K2MgH4 (I4/mmm)
functional: SCAN0
unit cell volume (Z = 2): 213.7 Å³

Li2BeF4 (R-3)
functional: revPBE+D3
unit cell volume (hexagonal axes): 1394 Å³
number of formula units Z: 18

bismuth sulfide (BiS2) (C2/m, monoclinic)
functional: rev-vdW-DF2
unit cell volume: 576.0 Å³
number of formula units Z: 8

tungsten germanide (WGe2) (I4/mmm, tetragonal)
functional: MACE-MPA-0 (machine-learned potential)
unit cell volume (6 atoms): 92.92 Å³